Simulation summary

Task: estimate the r2SCAN result for SrGaO in C2/m.
Answer: cell volume V 2039 Å³ and number of atoms in the cell 108

Q: What does optB86b-vdW give for tetragonal Bi₂OS₂ in No. 129?
A: The unit-cell volume (10 atoms) is 219.1 Å³ and the volume per atom is 21.91 Å³.

Task: estimate the r2SCAN result for BaLaNi2S6 in Fm-3m.
Answer: unit cell volume (40 atoms) 775.2 Å³ and volume per atom 19.38 Å³

Q: What does r2SCAN give for fluorite-type lanthanum dihydride in No. 225?
A: The volume of the conventional unit cell (12 atoms) is 181.2 Å³.

Q: What does LAK give for orthorhombic Al₂GaP₂Sb in No. 44?
A: The cell volume V is 285.4 Å³ and the number of atoms in the cell is 12.

Task: estimate the r2SCAN result for rhombohedral CsS₃I in No. 160.
Answer: cell volume V (hexagonal axes) 503.1 Å³, number of atoms in the cell 15 and volume per atom 33.54 Å³

Q: What does r2SCAN+rVV10 give for cubic Al₅Cu₃As₂Se₆ in No. 199?
A: The cell volume (64 atoms) is 1388 Å³.

Task: estimate the r2SCAN result for hexagonal NiCaCs₂Cl₆ in No. 187.
Answer: unit-cell volume 600.0 Å³ and number of atoms in the cell 20

Task: estimate the r2SCAN result for tetragonal NiCoMnGe in No. 129.
Answer: unit cell volume 94.72 Å³ and number of formula units Z 2

Task: estimate the r2SCAN result for MgGa2Se4 in I-4.
Answer: unit cell volume 358.5 Å³ and number of atoms in the cell 14

Task: estimate the r2SCAN result for hexagonal InMg₂B₂ in No. 194.
Answer: volume of the conventional unit cell 144.5 Å³, number of atoms in the cell 10 and volume per atom 14.45 Å³

Q: What does LDA+U give for cubic TlLa₃ in No. 221?
A: The unit-cell volume is 118.2 Å³, the number of formula units Z is 1 and the volume per atom is 29.56 Å³.

Q: What does PBEsol give for tetragonal Sn₃NiBa in No. 107?
A: The cell volume (Z = 2) is 248.1 Å³ and the volume per atom is 24.81 Å³.

Q: What does PBE give for rhombohedral HgK₄P₂ in No. 166?
A: The volume of the conventional unit cell (hexagonal axes) is 770.3 Å³ and the number of atoms in the cell is 21.

Task: estimate the PBE result for Cs2ZrCl3I3 in R3m.
Answer: unit cell volume (hexagonal axes) 1162 Å³ and number of formula units Z 3

Q: What does PBE give for orthorhombic germanium(IV) selenide (GeSe₂) in No. 43?
A: The unit-cell volume is 2461 Å³, the number of atoms in the cell is 72 and the volume per atom is 34.18 Å³.

Q: What does PBE give for Ca2ZnSb2 in Ibam?
A: The cell volume is 574.6 Å³ and the number of atoms in the cell is 20.

Q: What does PBE+U give for hexagonal Ni₃EuGe₂ in No. 191?
A: The unit-cell volume (6 atoms) is 95.28 Å³ and the volume per atom is 15.88 Å³.

Task: estimate the LDA result for monoclinic ZrTi₂HfS₈ in No. 10.
Answer: cell volume 229.6 Å³, number of formula units Z 1 and volume per atom 19.13 Å³

Task: estimate the r2SCAN+rVV10 result for m-lanthanum orthovanadate.
Answer: conventional cell volume 330.0 Å³ and number of formula units Z 4

Task: estimate the PET-OMat-S (machine-learned potential) result for monoclinic SnCd₂GeP₂As₂ in No. 5.
Answer: cell volume 420.0 Å³, number of formula units Z 2 and volume per atom 26.25 Å³

Task: estimate the r2SCAN+rVV10 result for tetragonal InNaGeO₄ in No. 82.
Answer: volume of the conventional unit cell 221.0 Å³, number of atoms in the cell 14 and volume per atom 15.79 Å³

Q: What does r2SCAN give for tetragonal RhAsO₄ in No. 109?
A: The unit-cell volume is 239.8 Å³ and the number of formula units Z is 4.

Task: estimate the r2SCAN result for monoclinic AlInSi₂O₆ in No. 9.
Answer: conventional cell volume 708.4 Å³ and number of formula units Z 4